DFT results

trigonal InAl2PAs2 (P3m1) by DFT (PBEsol) → hole mass (harmonic mean over directions) 0.193 m_e
orthorhombic Ag2O3 (silver(III) oxide) (Fdd2) by r2SCAN+rVV10 → bulk modulus 106 GPa
rhombohedral CrAsTe3 (R-3m) by r2SCAN+rVV10 → density 6.26 g/cm³, cohesive energy 3.06 eV/atom
cubic LiPd4Al3 intermetallic (Im-3m) by DFT (r2SCAN) → volume 13.9 Å³/atom
SrPdN (P42/mmc) by rev-vdW-DF2 → net magnetic moment 0.00 μB/atom
GaAl2P2As (I-4m2) by PET-OMAD-S (machine-learned potential) → bulk modulus 76 GPa
cubic Mo (molybdenum) (Im-3m), substitutional nickel dopant, 1 in 32 by DFT (r2SCAN) (remark: doubtful: it includes the strain energy of another functional's geometry) → substitution energy 0.94 eV
BaTm2NiO5 (P4/mbm) by hybrid DFT (HSE06) (remark: 4f levels left out) → calculated band gap 4.32 eV